Simulation summary

HSE06 gives BaPt2BAs [#107] a density of states within about 0.2 eV of the Fermi level of 0.276 states/eV per atom.
r²SCAN predicts that Sc3Si2Se [#59] (spin-orbit: if heavy) has a phonon-limited resistivity at 300 K along the best direction of 17.38 μΩ cm, a ratio of the highest to the lowest resistivity by direction of 6.72, a phonon-limited resistivity at 77 K by Ziman's formula in r2SCAN, with any correction for spin-orbit coupling of 3.56 μΩ cm, a rise of the phonon-limited resistivity with temperature at 300 K in r2SCAN, with any correction for spin-orbit coupling of 0.393 % per K, a Drude lifetime of the electrons at 300 K in r2SCAN, with any correction for spin-orbit coupling of 15.3 fs and a plasma energy in r2SCAN, with any correction for spin-orbit coupling of 3.05 eV.
r²SCAN predicts that a (110)-oriented A15 W3Si surface [#223] has a work function of 4.6 eV.
r2SCAN+rVV10 with HSE06 band edges gives bismuth indate (100)/zinc selenide (110) a valence offset (film less substrate) of -1.66 eV.
r²SCAN predicts that YPd [Pnma] has an energy of formation of -0.9 eV per atom. In experiments on YPd (phase not stated), the formation enthalpy is -190 kJ/mol (298 K, high temperature calorimetry).
r²SCAN predicts that NiRh2Al3 [#123] has a plasma frequency of 4.96 eV, a rms Fermi velocity of 5.06 ×10⁵ m/s, a resistivity times mean free path of 12.8 ×10⁻¹⁶ Ω m², a lowest plasma frequency of 4.42 eV, a highest plasma frequency of 5.20 eV and a resistivity times mean free path along best axis of 12.1 ×10⁻¹⁶ Ω m².
r²SCAN predicts that Sr3YZn4 [#123] has a shear modulus of 22.9 GPa, a Young's modulus of 56.2 GPa, a Poisson ratio of 0.23, a density of 4.66 g/cm³, a hydrostatic bulk modulus of 34.4 GPa and a universal anisotropy index of 0.17.
r2SCAN+U and HSE06 predicts that GdFe3(BO3)4 [R32] has an electronic permittivity of 3.87, an ionic permittivity of 12.1, a refractive index of 1.97, a birefringence of 0.081, a reflectance below the gap of 0.106 and an electronic polarisability of 23.5 Å³ per formula unit.